Calculated properties

HfV₃P₂ (space group I4mm) (+0.75% isotropic strain within the (110) plane) was studied in PBEsol+DMFT, where its Sommerfeld constant equals 15.792 mJ/(mol K²).